| Crystal | Space group | Theory | Result |
|---|---|---|---|
| Ga1 Hf4 In1 O2 | P$\bar{6}$m2 | DFT (PBEsol) | volume of the conventional unit cell 125.1 Å³; number of formula units Z 1 |
| Ca2Rh3As | R-3m | r2SCAN meta-GGA | unit-cell volume (hexagonal axes, 18 atoms) 315.0 Å³ |
| Hg1 Ta8 | I4/mmm | PET-MAD-S 1.6 (machine-learned potential) | unit cell volume 327.8 Å³; number of atoms in the cell 18 |
| B4 In1 Ta4 | Immm | r2SCAN meta-GGA | volume of the conventional unit cell (Z = 4) 462.6 Å³; volume per atom 12.85 Å³ |
| F1 O1 Sb1 | P2$_1$/c | r2SCAN+D4 | unit cell volume (Z = 4) 201.0 Å³; volume per atom 16.75 Å³ |
| Zn(HCO$_2$)$_2$ | Imm2 | r2SCAN meta-GGA | conventional cell volume 189.4 Å³; number of atoms in the cell 18 |
| Al1 O1 Sr3 | Pm$\bar{3}$m | TM | unit cell volume (5 atoms) 136.4 Å³ |
| Zr5Al3N | P63/mcm | r2SCAN meta-GGA | conventional cell volume (18 atoms) 330.7 Å³; volume per atom 18.37 Å³ |
| Ni4PtSi3 | R3 | r2SCAN meta-GGA | volume of the conventional unit cell (hexagonal axes) 282.4 Å³; number of atoms in the cell 24; volume per atom 11.77 Å³ |
| C1 Si5 | I$\bar{4}$m2 | DFT (PBEsol) | unit cell volume (Z = 2) 195.9 Å³ |
| B3 N4 Sc1 | Imm2 | PBE+D3(BJ) | unit-cell volume 165.9 Å³; number of formula units Z 2 |
| Ag1 Au2 | I4/mmm | r2SCAN meta-GGA | conventional cell volume (Z = 2) 104.6 Å³; volume per atom 17.43 Å³ |
| bcc Pb | - | PET-OMat-S (machine-learned potential) | unit cell volume (2 atoms) 63.18 Å³; volume per atom 31.59 Å³ |
| Mo1 Ni14 V1 | Imm2 | PET-OMat-S (machine-learned potential) | unit cell volume 355.8 Å³; number of formula units Z 2 |
| vacancy-ordered double perovskite Rb2ZrCl6 | Fm-3m | SevenNet-l3i5+D3(BJ) (machine-learned potential) | unit cell volume (Z = 4) 1052 Å³ |
| Ge1 Si1 V1 | F222 | DFT (PBE) | unit cell volume 331.4 Å³; number of formula units Z 8; volume per atom 13.81 Å³ |
| InGa2Al2B3P8 | P2 | MS2 | conventional cell volume 275.3 Å³; number of formula units Z 1; volume per atom 17.21 Å³ |
| Co2 Mn1 Si3 | Cmmm | r2SCAN meta-GGA | cell volume 124.9 Å³; number of atoms in the cell 12 |
| In1 Ni2 Ta1 | Fm$\bar{3}$m | r2SCAN meta-GGA | volume of the unit cell 229.8 Å³; number of formula units Z 4 |
| Co3 Nb4 Ni5 | Amm2 | PET-OMat-S (machine-learned potential) | cell volume V (Z = 2) 309.9 Å³ |
| Ba3Ga2Sb4 | C2/c | r2SCAN+rVV10 | volume of the unit cell (36 atoms) 1286 Å³ |
| NaCuBi2O2Se2 | P-4m2 | MACE-MPA-0 (machine-learned potential) | unit cell volume (8 atoms) 151.5 Å³ |
| Ge1 Te1 | P6$_3$/mmc | r2SCAN+rVV10 | unit cell volume (Z = 2) 107.5 Å³ |
| ordered Ga$_{0.75}$Al$_{0.25}$P | Pmm2 | DFT (PBEsol) | unit-cell volume 161.7 Å³; number of atoms in the cell 8 |